Calculated properties

- K₃TcO₂(CN)₄ [P1̄]: r²SCAN shear modulus 8.1 GPa, modulus of elasticity 21.4 GPa, Poisson's ratio σ 0.33, density ρ 2.18 g/cm^3, K 19.3 GPa, universal anisotropy index A^U 0.81
- Ga2SiSe [I-42d]: PBEsol elastic constant C13 46.90 GPa, elastic constant C33 96.50 GPa, elastic constant C44 41.99 GPa, Poisson's ratio (Hill) 0.276, v_L (polycrystal) 4.953 km s⁻¹, transverse acoustic velocity v_T in polycrystalline form 2.754 km s⁻¹
- La₈AuSn₂ [C2/m]: r²SCAN interband ε_2 at 3 eV 12, interband ε_2 at 5 eV 5.5
- BaCdZn₂F₈ [P1̄]: r²SCAN effective electron mass at 13° to the b* axis 0.52 m_e, m_e* at 5° from a 0.55 m_e, electron mass 7° off the ab-plane normal 0.68 m_e
- Sr₉Te₂Se [C2/m]: MACE-MPA-0 (machine-learned potential) ΔE_f -0.82 eV per atom
- GaInAsSb [P3m1], +1.5% biaxial strain in the (11-20) plane, other dimensions held: PET-MAD-S 1.6 (machine-learned potential) lowest zone-centre optic mode frequency (negative when imaginary) 27.37 cm^-1
- Ta6CrGa2 [P-62m]: r²SCAN Fermi-level DOS including spin-orbit effects 0.83 per eV per atom
- Ca₂NiRuSi₂ [P4̄m2]: r²SCAN plasma energy 3.57 eV, Fermi velocity v_F (rms) 4.18 ×10⁵ m/s, product of resistivity and mean free path 16.9 ×10⁻¹⁶ Ω m², lowest plasma frequency ω_p 3.47 eV, maximum Drude plasma frequency 3.62 eV, resistivity scaling figure of merit ρλ for the best axis 16.2 ×10⁻¹⁶ Ω m²
- Sc₆Pd₅Ga [Cmmm]: r²SCAN D(E_F) 0.63 per eV per atom
- C₁₇H₁₆N₂ [P1̄], Si on the N site (Si_N), site multiplicity 2, Wyckoff letter i, coordinates 0.17, 0.87, 0.19: r2SCAN+rVV10 with HSE06 band edges donor level (+/0) above E_v 0.54 eV, donor level (+/0) below E_c 3.04 eV, acceptor level (0/-) above E_v 2.35 eV, acceptor level (0/-) below E_c 1.23 eV
- 40.2Nb₂O₅-42.5TiO₂-17.3La₂O₃ glass (mol%): r2SCAN with HSE06's shift (remark: a learned potential made the glass) theoretical optical band gap E_g from the Tauc plot 4.297 eV, n(633 nm) 2.189
- Zn₃SiSe₂F₆ [P3̄m1], in the Zn₃SiS₂F₆ lattice: HSE06+D3 theoretical lowest direct bandgap 4.370 eV